First-principles data

## CaSc₂S₄ (Pnma), (1 0 0) surface plane
r²SCAN results
valence band maximum below the vacuum level: 5.44 eV

## LiSr2Fe2N3 (C2/c), (010) surface, ending in 2 Sr over N, from the bulk band edges
r²SCAN results
valence band maximum below the vacuum level: 1.84 eV

## Li₂PbSe₃ (Cmc2₁), (1 1 0) surface plane
r2SCAN+rVV10 results
valence band maximum below the vacuum level: 5.48 eV

## K2NiF4-type Ca2SiO4 (I4/mmm), (100) surface, 5.3 Å film
r²SCAN results
valence band maximum below the vacuum level: 4.04 eV

## Ag₂HgSnS₄ (Pmn2₁), (0 1 0) surface plane, top layer Ag₂S₂, then S, from the bulk band edges
r2SCAN+rVV10 results
valence band maximum below the vacuum level: 5.62 eV

## ordered GeTe₀.₈S₀.₂ (Imm2), (1 0 0) surface plane, top layer Ge₅Te₄S, then Ge₅Te₄S, from the bulk band edges
r2SCAN+rVV10 results
valence band maximum below the vacuum level: 4.48 eV

## chalcopyrite ZnGeSb₂, (1 1 0) surface plane
r2SCAN+rVV10 results
valence band maximum below the vacuum level: 4.75 eV

## BaZnO₂ (P3₁21), (101̄0) surface plane, top layer Ba, then O, from the bulk band edges
HSE results
valence band maximum below the vacuum level: 3.95 eV